Calculated properties

Na2W4O13 (space group I4/mmm) by r²SCAN+U → magnetic moment 0.00 μB per formula unit
Ca4S3 (calcium sulfide) (space group R-3m) by r²SCAN+rVV10 → total magnetic moment 0.00 μB/formula unit
Ca3Hf5Zr2N10 (calcium hafnium zirconium nitride) (space group R-3m) by r²SCAN → net magnetic moment 0.00 μB/formula unit
Ba4Mo9S22 (barium molybdenum sulfide) (space group Cm) by r²SCAN+rVV10 → magnetic moment 0.00 μB per formula unit
La2MgGeO6 (space group R-3) by HSE06 → net moment 0.00 μB/formula unit
chromium sulfide chloride (space group Pmmn) by rev-vdW-DF2+SOC → total spin moment 3.00 μB/formula unit
CsMoF4 (cesium molybdenum fluoride) (space group P21/c) by r²SCAN+U → total magnetic moment 0.00 μB per formula unit
Ca4CuBN4 (space group P4/mmm) by GGA-PBE → total spin moment 0.00 μB per formula unit
FeBe4Ge (iron beryllium germanide) (space group F-43m) by r²SCAN → magnetic moment per formula unit 0.00 μB
Ca2FePbO6 (calcium iron lead oxide) (space group I4/m) by HSE06 (remark: not the ground state) → magnetic moment per formula unit 3.99 μB
intermetallic Mn3Ga2Al (space group Cmmm) by r²SCAN+rVV10 (remark: other calculations of this phase find no net moment) → net moment per formula unit 8.29 μB
Sr2BiGaO6 (strontium bismuth gallium oxide) (space group P21/c) by HSE06 → total magnetic moment per formula unit 0.00 Bohr magnetons
K2LiTlCl6 (space group Fm-3m) by r²SCAN → magnetic moment 0.00 μB/formula unit
SrMo2As2 (space group I4/mmm) by r²SCAN → total magnetic moment 0.00 μB/formula unit
Sr2CoO3 (space group C2/m) by r²SCAN+U → net moment per formula unit 0.00 μB
HfRu2Te6 (hafnium ruthenium telluride) (space group Pm) by r²SCAN+rVV10 → net magnetic moment 0.00 μB/formula unit